Calculated properties

Crystal, Space group, Theory, Result
C18H17BrN2O2, #4, r2SCAN+rVV10, electron mass (along a) 3.6 m_e; electron mass (along b) 17 m_e; electron mass (normal to the ab plane) 37 m_e
InOF, #70, "HSE06 with spin-orbit coupling where it matters, over all directions", electron effective mass 0.28 electron masses